Calculated properties

Within PBEsol, orthorhombic Cu4Ca2SiGeS8 (space group Amm2) is found to have a formation energy of -0.8 eV per atom.
Within r2SCAN+rVV10, SrLaCuSe3 (space group Pnma) is found to have a band centre from the valence band top (filled shells, Se 4p) of -2.74 eV.
trigonal Ce2AmBi3 (space group P-3m1) was studied in HSE06, where its computed band gap equals 0.0 eV.
Within r2SCAN+rVV10, monoclinic CrTaSe5 (space group P21/m) is found to have a plasma frequency of 1.33 eV, a rms Fermi velocity of 2.75 ×10⁵ m/s, a resistivity times mean free path of 83.2 ×10⁻¹⁶ Ω m², a lowest plasma frequency of 0.71 eV, a highest plasma frequency of 1.91 eV and a resistivity times mean free path along best axis of 44.0 ×10⁻¹⁶ Ω m².